Q: What does r²SCAN+rVV10 with HSE06 band edges give for Pm-3m LaPb3(110) on P21/c La2SiO5(100) (remark: this method failed a lab check: a barrier's change between two metals on one substrate)?
A: The electron barrier is 1.56 eV and the hole barrier is 4.68 eV.

Task: estimate the r²SCAN+rVV10 shifted to the HSE06 gap result for AgCdBr4 [P2/m].
Answer: refractive index at 589 nm (along b) 2.16, refractive index at 589 nm (at 22° from a) 1.62 and refractive index at 589 nm (at 16° from c) 1.95